formula & symmetry & theory & phonon-limited TCR at 300 K (r2SCAN, including any SOC correction) [% per K] \\
\hline
Sc3P2Te & P63/mmc & Ziman's formula (on r2SCAN's electron-phonon coupling, with PBEsol's spin-orbit correction) & 0.401 \\